Calculated properties

r2SCAN+rVV10 gives C12H8CuN8NiO4 (C2/c) a conventional cell volume (136 atoms) of 1669 Å³.

HISS+SOC predicts that Sc4Nb4SnGe3 (I4mm) has a conventional cell volume of 467.2 Å³ and a number of formula units Z of 2.

PBEsol predicts that CaInCrF6 (P312) has a conventional cell volume (Z = 1) of 154.9 Å³.

r2SCAN predicts that ThFe2GeC (Cmcm) has a conventional cell volume (Z = 4) of 309.0 Å³.